Simulation summary

With GGA-PBEsol, we obtain for Ag1 C2 N3 (Pnma) a volume of the conventional unit cell of 363.4 Å³, a number of formula units Z of 4 and a volume per atom of 15.14 Å³. With GGA-PBEsol, we obtain for As2 Ca3 P1 Rb1 Zn1 (Pmm2) a volume of the conventional unit cell of 238.5 Å³ and a number of atoms in the cell of 8. Calculations on Bi1 Ca1 F1 Zn1 (P4/nmm) with PET-MAD-S 1.6 (machine-learned potential) yield a volume of the conventional unit cell (Z = 2) of 168.0 Å³. Calculations on Sr3La6Co2N9 (I4/mmm) with r²SCAN yield a volume of the conventional unit cell of 732.4 Å³ and a number of formula units Z of 2.